Compound & Space group & Functional & Result & measured \\
\hline
Ni$_9$Al$_2$As & P4/mmm & DFT (r2SCAN) & largest magnetic moment from the spin density integrated over an atomic sphere 0.35 μB & - \\
Mg$_{14}$CrZn & P$\bar{6}$m2 & DFT (r2SCAN) & largest magnetic moment from the spin density integrated over an atomic sphere 4.10 μB & - \\
PdAuF$_6$ & P$\bar{1}$ & DFT (r2SCAN) & largest magnetic moment from the spin density integrated over an atomic sphere 0.52 μB & - \\
FeRh$_9$Ir$_2$ & P4/mmm & DFT (r2SCAN) & largest magnetic moment from the spin density integrated over an atomic sphere 3.37 μB & - \\
Hf$_8$CoAu$_2$ & C2/m & DFT (r2SCAN) & largest magnetic moment from the spin density integrated over an atomic sphere 1.64 μB & - \\
cubic GeV$_4$S$_8$ & - & DFT (r2SCAN) & largest magnetic moment from the spin density integrated over an atomic sphere 1.38 μB; E(best non-AM order) − E(best AM order) -9.8 meV per magnetic atom & ordered moment 0.5 μB (for V, neutron diffraction) \\
FeP$_2$O$_6$ & C2/c & r²SCAN+U & largest magnetic moment from the spin density integrated over an atomic sphere 3.48 μB; E(best non-AM order) − E(best AM order) -1.6 meV per magnetic atom & - \\
Cs2ZnCrS4 & Fddd & r²SCAN+rVV10 & largest magnetic moment from the spin density integrated over an atomic sphere 1.82 μB & - \\
MnIr$_3$ & Pmm2 & DFT (r2SCAN) & largest magnetic moment from the spin density integrated over an atomic sphere 3.58 μB & - \\
Nb$_2$Co$_3$Ir$_3$ & Pmmm & DFT (r2SCAN) & largest magnetic moment from the spin density integrated over an atomic sphere 1.48 μB & - \\
Ti$_3$Pt$_2$Ga$_2$ & C2/m & DFT (r2SCAN) & largest magnetic moment from the spin density integrated over an atomic sphere 0.82 μB & - \\
Ce$_3$Cu$_3$Sb$_4$ & I$\bar{4}$3d & DFT (r2SCAN) & largest magnetic moment from the spin density integrated over an atomic sphere 1.00 μB; E(best non-AM order) − E(best AM order) -2.5 meV per magnetic atom & - \\
Na$_2$MoReO$_6$ & P2$_1$/c & r²SCAN+U & largest magnetic moment from the spin density integrated over an atomic sphere 1.28 μB & - \\
SrFeAl$_{11}$ & C2/m & DFT (r2SCAN) & largest magnetic moment from the spin density integrated over an atomic sphere 1.96 μB & - \\
Na2Ag2NpTe4 & C2/m & r²SCAN+rVV10 & largest magnetic moment from the spin density integrated over an atomic sphere 3.36 μB & - \\
Zr$_6$Fe$_2$Zn & Immm & DFT (r2SCAN) & largest magnetic moment from the spin density integrated over an atomic sphere 1.54 μB & - \\